First-principles data

We ran r2SCAN with HSE06 band edges on a Cu monovacancy in delafossite YCuO2 (space group R-3m) (in the growth limit that most favours this defect) (remark: further charges may be stable) and found that its E_form (EF at midgap) is 0.52 eV.

We ran r2SCAN+rVV10 on Na3Sr2YbSb2As (space group Amm2) and found that its energy above the hull (EAH) is 61 meV/atom, its energy of cohesion is 3.01 eV atom⁻¹, its density is 4.73 g/cm3 and its formation energy with SOC is -0.982 eV atom⁻¹.

We ran r2SCAN on a (001)-oriented surface of Sr2Au4GaSi3 (space group P-4m2) (outermost layer Sr, subsurface Si and, on the other side, outermost layer Au, subsurface GaSi) and found that its average surface formation energy is 1.17 J/m² and its tensile surface stress averaged over both faces and all in-plane directions is 0.4 N/m.

When LaYGe3 (space group Cmcm) is calculated with r2SCAN, the imaginary part of the interband dielectric function at 3 eV is 15 and the imaginary part of the interband dielectric function at 5 eV is 8.5.

We ran HSE06 on Nb2NiSi2 (space group Immm) and found that its density of states within about 0.2 eV of the Fermi energy is 0.190 states/eV per atom, its shear modulus (VRH average) is 139.0 GPa, its Young's modulus (Voigt–Reuss–Hill average) is 344.4 GPa, its ν (Hill average) is 0.239, its longitudinal wave speed cL in a polycrystal is 7.541 km/s and its shear sound speed (polycrystalline) is 4.415 km/s.

When ScInSe2 (space group R-3m) (temperature: 600, bands: hse06, carriers: holes, doping: 19) is calculated with AMSET without the carriers' screening of phonons (r2SCAN's bands fitted to HSE06's, with spin-orbit coupling), the fraction of hole scattering due to polar phonons in the pure crystal at 600 K is 96 %, the hole POP scattering rate at 600 K (undoped crystal) is 169.5 per ps and the S (AMSET, p = 10¹⁹ cm⁻³, T = 600 K) is 217 μV/K.

When NbVO4 (space group I41/a) is calculated with r2SCAN+U, the depth of the opposite-spin VBM below the overall VBM is 1.82 eV and the onset of opposite-spin states above the bottom of the conduction band is 0.31 eV.

When Cs4Ag2BiSb (space group Amm2) is calculated with r2SCAN+rVV10, the ⟨V_Bader⟩(Cs) is 41.3 Å3, the ⟨V_Bader⟩(Ag) is 34.2 Å3, the ⟨V_Bader⟩(Bi) is 51.3 Å3 and the ⟨V_Bader⟩(Sb) is 48.6 Å3.

When n-type conduction in Li5AlS4 (space group P21/m) is calculated with r2SCAN with spin–orbit coupling, the thermopower S with 1e+18 carriers/cm³ at 300 K is -435 μV/K, the thermopower S with 1e+19 carriers/cm³ at 300 K is -244 μV/K, the thermopower S with 1e+20 carriers/cm³ at 300 K is -108 μV/K and the thermopower S with 1e+21 carriers/cm³ at 300 K is -34 μV/K.

We ran r2SCAN on Cr4Mn (space group I4/m) and found that its size of the Mn NMR quadrupolar coupling CQ is 7.88 MHz and its highest ν_NQR(Mn) is 2.36 MHz.

We ran r2SCAN+U on Sr16Co7PtMo8O48 (space group P-1) and found that its magnetization M is 0.0 μB per atom.

We ran PBEsol on ordered Pd2Al1.5Ga1.5 (space group Pc) and found that its density of states within about 0.4 eV of the Fermi energy is 0.255 states/eV per atom and its total-energy difference E − E(ordered P2/c) is 5.321 meV/atom.

When a N dopant on an O site in Ca5ZnO6 (space group C2/m) (crystallographic position 8j, x/a = 0.24, y/b = 0.34, z/c = 0.75) is calculated with r2SCAN with HSE06 band edges (remark: further charges may be stable), the number of unpaired electrons in the +3 charge state is 0.00, the number of unpaired electrons in the 0 charge state is 1 and the number of unpaired electrons in the -1 charge state is 0.00.

When C12H12CdI2N2 (space group C2/c) is calculated with r2SCAN+rVV10, the stiffness coefficient c46 is 0.2 GPa.

When a neutral Te vacancy in Sc5Al2Te2 (space group Cmce) (Te-rich) is calculated with r2SCAN, the energy of formation with atoms fixed at their unrelaxed positions is 4.22 eV and the Δμ_tot is 0.4 μB.

When Ca2PtGa2 (space group C2/m) is calculated with r2SCAN, the imaginary part of the interband dielectric function at 3 eV is 8.8 and the imaginary part of the interband dielectric function at 5 eV is 5.9.

We ran r2SCAN on Cs3HSe2O8 phase III and found that its stiffness coefficient c46 is -2.8 GPa.

When Ba7Au4O (space group C2/m) is calculated with r2SCAN, the shear modulus is 8.5 GPa, the Young's modulus is 22.8 GPa, the Poisson's ratio is 0.34, the density is 6.68 g/cm3, the bulk modulus is 24.2 GPa and the universal anisotropy index (5G_V/GR + KV/KR − 6) is 3.0.

When SrCa2O3 (space group P-3m1) is calculated with r2SCAN, the density is 4.02 g/cm3, the E_compound − E_competing phases is 25 meV/atom and the energy of cohesion is 5.53 eV atom⁻¹.

We ran r2SCAN on Co2MnGe (space group Fm-3m) and found that its unscreened Drude plasma frequency ħω_p is 4.89 eV, its solar absorptance of an opaque sample is 50 %, its visible light transmittance of a 10 nm film is 27 % and its avg. Im ε_inter for λ from 800 to 2500 nm is 11.

We ran r2SCAN on Co2Al (space group Cmmm) and found that its CIELAB lightness L* is 77, its CIE 1976 a* coordinate is 6, its b* is 3 and its C* is 7.

We ran r2SCAN+rVV10 on Sr6IrAu (space group C2/m) and found that its ⟨V_Bader⟩(Sr) is 36.9 Å3, its ⟨V_Bader⟩(Ir) is 63.5 Å3 and its ⟨V_Bader⟩(Au) is 58.8 Å3.

When Ni2CrS4 (space group Cm) (double counting: fixed, bands: pbesol, kelvin: 600) is calculated with PBEsol+DMFT at 600 K with a fixed double counting, the proportion of states on the magnetic ions at the poorer edge of the DMFT band gap, defined as 0 if the gap is absent or set by a broad band is 0.00 %.

We ran r2SCAN+U on CoBO3 (space group R-3c) (T/K = 300) and found that its κ_lat (a axis) is 73 W/(m·K), its κL,b is 73 W/(m·K) and its lattice thermal conductivity along [001] is 66 W/(m·K).